DFT results

When a neutral Ge vacancy (4-fold site) in HfGe4SiN8 [R3m] (28-atom cell) is calculated with GGA-PBEsol, the theoretical gap between filled and empty levels is 0.000 eV.
We ran GGA-PBEsol on a lead atom occupying a silicon lattice site in wadsleyite (Mg2SiO4) [No. 74] (1/8 substitution) and found that its theoretical gap between filled and empty levels is 2.239 eV.
When Se substituting for P (site 1 of 3) in Ga6NP3As2 [P1] (1 in 6) is calculated with GGA-PBEsol, the theoretical gap between filled and empty levels is 0.000 eV.
We ran r2SCAN meta-GGA on a platinum atom occupying a silver lattice site in tetragonal AgHg2AlTe4 [No. 121] (1/4 substitution) and found that its theoretical gap between filled and empty levels is 0.000 eV.
When Nb substituting for Ta in TaAs [I41md] (1 in 18) is calculated with rev-vdW-DF2, the theoretical gap between filled and empty levels is 0.000 eV.
We ran HSE06 hybrid DFT on stannite-type Cu2CdSnSe4 and found that its theoretical gap between filled and empty levels is 0.620 eV.
We ran GGA-PBEsol on a silver atom occupying a germanium lattice site (site 3 of 3) in triclinic CaGe2O5 (1/8 substitution) and found that its theoretical gap between filled and empty levels is 0.000 eV.
When a gallium atom occupying a germanium lattice site (site 3 of 5) in trigonal ordered Sn0.375Ge0.3125Si0.3125 [No. 156] (1/15 substitution) is calculated with HSE06 hybrid DFT, the theoretical gap between filled and empty levels is 0.000 eV.